First-principles data

- triclinic V2Te2O7F2 (P-1): r²SCAN+U+rVV10 electron affinity of the monolayer 3.76 eV, monolayer total magnetic moment 2 μB per formula unit, layer thickness between outermost atomic planes 4.42 Å, interlayer d-spacing of the bulk 4.77 Å, nearest atom-pair distance across the interlayer gap 2.71 Å